MnFe3Te4 (Cm) by r²SCAN shifted to the HSE06 gap -> RI at 589 nm (along c) 3.00, refractive index na at 589 nm 3.45, refractive index n along [010] at λ = 589 nm 3.92
NbAu (P4/mmm) by r2SCAN -> bandwidth of hyperbolic dispersion 0.00 eV, interband ε2 averaged over 800–2500 nm 34
Ba2Nb2O7 (C2/m) by HSE06 -> high-frequency dielectric constant 2.98, n 1.73, birefringence Δn 0.026, reflectance R (hν < Eg) 0.071, electronic polarizability αe 21.3 Å³ per formula unit
Sr3O2(PO4) (Cmc2_1) by r2SCAN -> average Bader volume of Sr 17.6 Å³, average Bader volume of P 2.9 Å³, average Bader volume of O 17.5 Å³